Simulation summary

## C14H18N2O4S (space group P-1, #2)
r2SCAN+rVV10 results
per-atom electron population of the occupied C(2p) states: 2.8
mean energy of the filled carbon 2p states measured from the valence band edge: -5.38 eV
per-atom electron population of the occupied H(1s) states: 0.7
mean energy of the filled hydrogen 1s states measured from the valence band edge: -5.86 eV
per-atom electron population of the occupied O(2p) states: 4.7
mean energy of the filled oxygen 2p states measured from the valence band edge: -3.66 eV

## SrGa2As2 (space group P2/m)
r²SCAN results
nearest-neighbour Ga–Ga distance: 2.41 Å
minimum Ga–As interatomic distance: 2.50 Å
minimum Sr–As interatomic distance: 3.08 Å

## AgInxBi1−xSe2 (x = 0.25) (space group R-3m, #166), configurationally random alloy
r²SCAN results
average indium–selenium nearest-neighbour (NN) separation: 2.82 Å
average bismuth–selenium nearest-neighbour (NN) separation: 2.95 Å

## Li2Cu7Ga3 (space group I4/mmm, #139)
linear response in PBEsol results
dimensionless e-ph coupling constant: 0.37

## ordered Y2Mg0.5Zn0.5Ru (space group R-3m, #166)
r²SCAN results
interband contribution to ε2 at 0.5 eV: 61
interband contribution to ε2 at 0.75 eV: 38
interband contribution to ε2 at 1 eV: 18
interband contribution to ε2 at 1.25 eV: 18
interband contribution to ε2 at 1.5 eV: 16
interband contribution to ε2 at 2 eV: 14

## amorphous indium-germanium-tellurium (18 at.% In, 25 at.% Ge and 57 at.% Te)
r²SCAN results
remark: a learned potential made the glass
static dielectric constant: 24.716

## NiPdTe (space group Pnma, #62)
r²SCAN results
Ni 3d projected DOS at the Fermi level (states/eV per Ni atom): 0.60
Pd 4d projected DOS at the Fermi level (states/eV per Pd atom): 0.31
Te 5s projected DOS at the Fermi level (states/eV per Te atom): 0.064
Te 5p projected DOS at the Fermi level (states/eV per Te atom): 0.38

## KGa2VO6 (space group C2/c, #15)
r²SCAN results
splitting of the top two valence bands: 0.00 eV

## MgTa2O6 (space group P42/mnm), Cr on Mg's site, in the growth that favours it most
r2SCAN with HSE06 band edges results
defect formation energy of the +4 charge state for EF at the valence band edge: -6.26 eV
defect formation energy of the +3 charge state for EF at the valence band edge: -5.80 eV
defect formation energy of the +2 charge state for EF at the valence band edge: -4.92 eV
defect formation energy of the +1 charge state for EF at the valence band edge: -3.67 eV
defect formation energy of the 0 charge state for EF at the valence band edge: 0.28 eV

## YFeSb2 (space group P4/nmm, #129), 121Sb Mössbauer spectrum
r²SCAN results
average isomer shift relative to InSb: 0.48 mm/s

## Ti4V2C3As3 (space group C2/c, #15)
r²SCAN results
average QTAIM charge of Ti: 1.59 e
average QTAIM charge of V: 1.36 e
average QTAIM charge of C: -1.92 e
average QTAIM charge of As: -1.11 e

## TaSb3O8 (space group Pc, #7)
r²SCAN results
electron effective mass m*: 0.59 m0